DFT results

Calculations on Mg4MnPd5 [P4/mmm, No. 123] with DFT-HSE06 (remark: not the ground state) yield a total moment μ_tot of 4.80 μB per formula unit. With B3LYP, we obtain for FeAl2O4 [Fd-3m, No. 227] (remark: in its own antiferromagnetic order) a total moment μ_tot of 0.00 μB per formula unit. Calculations on Zn16ReP7N24 [Pm, No. 6] with r2SCANh yield a total magnetic moment of 2.00 μB per formula unit. With PBEsol+U, we obtain for PrRh2Si2 [I4/mmm, No. 139] (remark: other calculations of this phase find no net moment) a total spin moment of 2.12 μB/formula unit. With r2SCAN+rVV10, we obtain for TiCu6Zn [Pmm2] (remark: the magnetic order is undecided) a magnetic moment of 0.69 μB per formula unit. Calculations on CoCu7Ga8Al8 [F-43m, No. 216] with DFT-r2SCAN yield a net magnetic moment of 0.00 μB/formula unit. Calculations on Nb2VO7 [P21/c, No. 14] with r2SCAN+U+rVV10 (remark: the magnetic order is undecided) yield a magnetic moment per formula unit of 1.0 μB. Calculations on double perovskite LiLa2ReO6 with DFT-HSE06 (remark: other calculations of this phase find no net moment) yield a magnetic moment of 2.0 μB per formula unit. With PBE+U, we obtain for FeI2O6 [P21, No. 4] a magnetic moment of 0.00 μB per formula unit. With DFT-r2SCAN, we obtain for BaGeSi [P21/m] a total spin moment per formula unit of 0.00 μB. Calculations on Zn2(CO3)S [Pmma, No. 51] with r2SCAN+rVV10 yield a magnetic moment per formula unit of 0.00 μB. With DFT-PBEsol, we obtain for TiCuAg [I4mm, No. 107] a total magnetic moment of 0.34 μB per formula unit. Calculations on alpha-GaN with DFT-r2SCAN yield a total spin moment of 0.00 μB/formula unit. With rev-vdW-DF2, we obtain for HfSe3 [P21/m] a total spin moment of 0.00 μB/formula unit. Calculations on TiTe3 [P21/m, No. 11] with rev-vdW-DF2 yield a magnetic moment of 0.00 μB/formula unit. Calculations on L21 VCo2Si with DFT (LDA) yield a magnetic moment of 2.81 μB per formula unit. Calculations on SiB12C2 [Cm, No. 8] with DFT-r2SCAN yield a magnetic moment per formula unit of 0.00 μB. With DFT-r2SCAN, we obtain for ZrNi2Al5 [I4/mmm, No. 139] a magnetic moment of 0.00 μB/formula unit. With DFT-r2SCAN, we obtain for MnFe3PdNi3 [Imm2, No. 44] (remark: another spin order may be lower) a magnetic moment of 14.65 μB/formula unit. With r2SCAN+rVV10, we obtain for BiIn3S6 [P21/m, No. 11] a total spin moment of 0.00 μB/formula unit. Calculations on TiCo3 [R-3m, No. 166] with r2SCAN+rVV10 (remark: doubtful) yield a net moment of 2.82 μB/formula unit. Calculations on Ag2AlTi2S6 [C2/m] with DFT-r2SCAN yield a total spin moment per formula unit of 0.00 μB. With DFT-r2SCAN, we obtain for U2Pt2Sn [P42/mnm] a total spin moment of 0.09 μB per formula unit. With DFT-r2SCAN, we obtain for BaAgP7 [P21] a total moment μ_tot of 0.00 μB per formula unit.